DFT results

crystal  space group  method  result
CuAu6Ga2  C2/m  r²SCAN  Im ε_inter at ħω = 3 eV 7.9; Im ε_inter at ħω = 5 eV 5.2
ordered Zr0.25Ti0.75  Pmm2  r²SCAN  Im ε_inter at ħω = 3 eV 16; Im ε_inter at ħω = 5 eV 6.7
Ni4Pt5  I4/mmm  r²SCAN  Im ε_inter at ħω = 3 eV 12; Im ε_inter at ħω = 5 eV 5.2
Y3HfIr4  P4/mmm  r²SCAN  Im ε_inter at ħω = 3 eV 8.8; Im ε_inter at ħω = 5 eV 12
Y6Si2SbTe3  C2/m  r2SCAN+rVV10  Im ε_inter at ħω = 0.5 eV 0.48; Im ε_inter at ħω = 0.75 eV 0.30; Im ε_inter at ħω = 1 eV 1.4; Im ε_inter at ħω = 1.25 eV 7.0; Im ε_inter at ħω = 1.5 eV 12; Im ε_inter at ħω = 2 eV 10
SrCa2YS4  P2/m  r²SCAN  Im ε_inter at ħω = 0.5 eV 0.10; Im ε_inter at ħω = 0.75 eV 0.04; Im ε_inter at ħω = 1 eV 1.3; Im ε_inter at ħω = 1.25 eV 1.0; Im ε_inter at ħω = 1.5 eV 0.58; Im ε_inter at ħω = 2 eV 0.43
Hf2Ga2Al3  C2/m  r²SCAN  Im ε_inter at ħω = 3 eV 22; Im ε_inter at ħω = 5 eV 12
La2Ru  P42/mnm  r²SCAN  Im ε_inter at ħω = 3 eV 16; Im ε_inter at ħω = 5 eV 5.6
Nb2V3Ga  P63/mmc  r²SCAN  Im ε_inter at ħω = 0.5 eV 98; Im ε_inter at ħω = 0.75 eV 62; Im ε_inter at ħω = 1 eV 52; Im ε_inter at ħω = 1.25 eV 40; Im ε_inter at ħω = 1.5 eV 30; Im ε_inter at ħω = 2 eV 26
LaHfNi2Al4  Amm2  r²SCAN  Im ε_inter at ħω = 3 eV 16; Im ε_inter at ħω = 5 eV 9.6
CaYZnAl  F-43m  r²SCAN  Im ε_inter at ħω = 3 eV 12; Im ε_inter at ħω = 5 eV 5.9
V4Mo  R-3m  r²SCAN  Im ε_inter at ħω = 0.5 eV 121; Im ε_inter at ħω = 0.75 eV 54; Im ε_inter at ħω = 1 eV 28; Im ε_inter at ħω = 1.25 eV 25; Im ε_inter at ħω = 1.5 eV 26; Im ε_inter at ħω = 2 eV 25
double perovskite NaBa2OsO6  -  r²SCAN  Im ε_inter at ħω = 3 eV 8.0; Im ε_inter at ħω = 5 eV 0.56
ScRhSb  F-43m  r²SCAN  Im ε_inter at ħω = 3 eV 13; Im ε_inter at ħω = 5 eV 12
Au2Zn2Al  Pmmn  r²SCAN  Im ε_inter at ħω = 3 eV 9.5; Im ε_inter at ħω = 5 eV 3.8
Y3Sc2S7  Cm  r²SCAN  Im ε_inter at ħω = 0.5 eV 0.62; Im ε_inter at ħω = 0.75 eV 2.5; Im ε_inter at ħω = 1 eV 4.6; Im ε_inter at ħω = 1.25 eV 4.4; Im ε_inter at ħω = 1.5 eV 2.8; Im ε_inter at ħω = 2 eV 0.74